{"formula": "Mn2OI2", "sg": "I4/mmm", "xc": "r²SCAN+U+rVV10", "volumetric mass density [g/cm^3]": 5.05, "energy relative to competing phases [meV per atom]": 106}
{"formula": "Ni2PdO3", "sg": "P-3m1", "xc": "r²SCAN linear response, Monte Carlo", "linear-response Néel temperature TN [K]": 576}